Simulation summary

Q: What does r²SCAN give for La2CF (R3m)?
A: The luminous transmittance T_lum for a 10 nm thin film is 51 %, the width of the photon-energy range with hyperbolic dispersion is 0.48 eV and the interband ε_2 averaged over 800–2500 nm is 3.4.

Q: What does r2SCAN+rVV10 give for NaAuUSe3 (Cmcm)?
A: The mean atomic volume is 24.7 Å3/atom.

Task: estimate the r2SCAN+U result for RbAcMo2O7 (P4/mmm).
Answer: m*_DOS (electrons) 8.5 mₑ, conduction band effective density of states N_c at 300 K 6.3e+20 cm^-3, energy distance to the next-lowest conduction band with the same spin orientation 0.00 eV, hole effective mass m_h* 2.2 mₑ, hole DOS mass m_dh 5.7 mₑ and N_V (300 K) 3.4e+20 cm^-3

Q: What does HSE06 with spin–orbit coupling give for electrons in InVO2(SeO3)2 (Pm)?
A: The thermopower S with 1e+18 carriers/cm³ at 600 K is -749 μV/K, the thermopower S with 1e+19 carriers/cm³ at 600 K is -551 μV/K, the thermopower S with 1e+20 carriers/cm³ at 600 K is -351 μV/K and the thermopower S with 1e+21 carriers/cm³ at 600 K is -143 μV/K.